Q: What does DFT-HSE06 give for PdAuAgIn (I-4m2) (-1.2% biaxial strain in the (100) plane)?
A: The lowest optical phonon at the zone centre (negative if imaginary) is 88.83 cm⁻¹.

Q: What does DFT-r2SCAN give for YFeSi3 (Cmmm)?
A: The volume is 17 Å³/atom.

Q: What does DFT-r2SCAN give for Mg2AsP7 (P1) (-1% uniaxial strain parallel to [001])?
A: The energy relative to the unstrained cell is 0.771 meV/atom and the uniaxial stress, positive in tension is -1.203 GPa.

Task: estimate the DFT-r2SCAN result for the Fe-Ga compound Fe5Ga (Cmmm).
Answer: highest phonon frequency 307 cm-1, mean phonon frequency 208 cm-1, Debye temperature of the mean phonon frequency 399 K, widest phonon gap 0 cm-1, zero point energy 38.6 meV/atom and isochoric specific heat at 298 K 0.392 J/(g K)

Q: What does DFT-r2SCAN give for a pair of Ir_Zn and Zn_Ir antisite defects in Ti-Ir-Zn compound Ti2Ir9Zn (P4/mmm) (charge: 0)?
A: The energy to exchange two nearby atoms is -0.74 eV.

Q: What does DFT-PBEsol give for a neutral Au vacancy in MgYAu2 (P4/mmm) (32-atom cell)?
A: The density of states within about 0.4 eV of the Fermi level is 0.531 states/eV per atom.

Task: estimate the r2SCAN shifted to the HSE06 gap result for Pb8Cd(BO3)6 (R-3).
Answer: refractive index at 589 nm (across c) 2.08 and refractive index at 589 nm (along c) 1.99

Task: estimate the DFT-r2SCAN result for YCo4Sb2 (P42/mnm).
Answer: magnetisation 0.63 T and spin polarisation at Fermi level -46 %